Computed values

r2SCAN+rVV10 predicts that PbErInCl6 [P-31c] has a m_e* of 1.40 m_e.

r2SCAN predicts that BaPtH4 [Immm] has an E_hull of 0.0 meV/atom, a cohesion energy of 3.49 eV per atom, a crystallographic density D_x of 6.54 g/cm^3 and a formation enthalpy with spin-orbit coupling of -0.645 eV per atom.

r2SCAN+rVV10 gives PtSrSb2 [No. 63] an electric field gradient (EFG) V_zz at strontium nuclei of 0.57 ×10²¹ V/m², an EFG asymmetry (Sr) of 0.92, a magnitude of the Sr quadrupole coupling constant of 4.22 MHz and a highest zero-field quadrupole resonance frequency of the Sr nuclei of 0.653 MHz.

r2SCAN predicts that the Pd4LaSr(110) surface [No. 216] (top layer SrLaPd2, then 2 Pd) has a vacuum work function of 2.64 eV.

PBEsol gives a neutral missing N atom (VN) (2-fold site) in SrN6 [No. 70] (nitrogen-rich, 56 atoms/cell) a formation energy of 0.92 eV.

r2SCAN gives MgK2O2 [No. 72] a magnetic moment of 0.00 μ_B/atom.

HSE06 gives HfCsSe2F [No. 11] a calculated bandgap of 2.22 eV.

the Bethe-Salpeter equation (on r2SCAN's bands, from G0W0's gap) gives ScMgNaSe3 [No. 160] (gap: G0W0) a calculated excitation energy of the lowest bright exciton (using the G0W0 quasiparticle gap) of 3.42 eV.